Simulation summary

crystal & symmetry & system & theory & result \\
\hline
CuMnInTe₃ & Cc & - & r2SCAN & largest atomic moment 4.34 μB; magnetisation 0.00 T; lead of parallel spins over the best other order -32 meV per magnetic atom \\
Ca₂Au₃In & R3̄m & - & r2SCAN & net moment 0.0 μB per atom \\
K₄Hf₅O₁₂ & P3̄m1 & - & HSE06 & volume 14 Å³ per atom \\
BaTeO₃ & P2₁/m & (001) surface plane, 6.8 Å film & HSE06@PBE & surface electron affinity 1.2 eV \\
BeZnSe₂ & R3m & - & PBEsol & shear modulus (Hill average) 37.31 GPa; Young's modulus (Hill average) 95.31 GPa; elastic constant C11 123.9 GPa; elastic constant C12 44.99 GPa; elastic constant C13 39.72 GPa \\
Au3Cu & Pm-3m & - & r2SCAN & mean Fermi velocity 9.603 10⁵ m/s \\
InSe & - & 2D form, two layers, turned 180°, Se over Se & r2SCAN+rVV10 & binding energy of the two layers 0.134 J/m² \\
TlGaF₄ & C2/c & - & HSE06 & net moment 0.0 μB per atom \\